{"compound": "SrPtSb2", "space_group": "#11", "method": "r2SCAN+rVV10", "avg. Bader vol. (Sr) [Å^3]": 20.3, "avg. Bader vol. (Pt) [Å^3]": 26.2, "avg. Bader vol. (Sb) [Å^3]": 29.8}
{"compound": "Ba2GaZrTe5", "space_group": "#36", "method": "r2SCAN+rVV10", "avg. Bader vol. (Ba) [Å^3]": 28.1, "avg. Bader vol. (Ga) [Å^3]": 18.3, "avg. Bader vol. (Zr) [Å^3]": 16.9, "avg. Bader vol. (Te) [Å^3]": 43.2}
{"compound": "MoCo2Ir", "space_group": "#63", "method": "r²SCAN", "avg. Bader vol. (Mo) [Å^3]": 12.4, "avg. Bader vol. (Co) [Å^3]": 10.5, "avg. Bader vol. (Ir) [Å^3]": 17.1}
{"compound": "LaCuO3", "space_group": "Pnma", "method": "r²SCAN", "avg. Bader vol. (La) [Å^3]": 17.1, "avg. Bader vol. (Cu) [Å^3]": 7.1, "avg. Bader vol. (O) [Å^3]": 11.1}
{"compound": "La3Rh2Sn7", "space_group": "#65", "method": "r²SCAN", "avg. Bader vol. (La) [Å^3]": 24.0, "avg. Bader vol. (Rh) [Å^3]": 22.8, "avg. Bader vol. (Sn) [Å^3]": 27.3}
{"compound": "SrHgPaBr6", "space_group": "#163", "method": "r2SCAN+rVV10", "avg. Bader vol. (Sr) [Å^3]": 20.0, "avg. Bader vol. (Hg) [Å^3]": 44.0, "avg. Bader vol. (Pa) [Å^3]": 21.0, "avg. Bader vol. (Br) [Å^3]": 43.2}
{"compound": "La12Co5Rh", "space_group": "#12", "method": "r2SCAN+rVV10", "avg. Bader vol. (La) [Å^3]": 32.4, "avg. Bader vol. (Co) [Å^3]": 24.8, "avg. Bader vol. (Rh) [Å^3]": 30.6}
{"compound": "Ba3Al2S6", "space_group": "#15", "method": "r2SCAN+rVV10", "avg. Bader vol. (Ba) [Å^3]": 27.2, "avg. Bader vol. (Al) [Å^3]": 5.0, "avg. Bader vol. (S) [Å^3]": 33.7}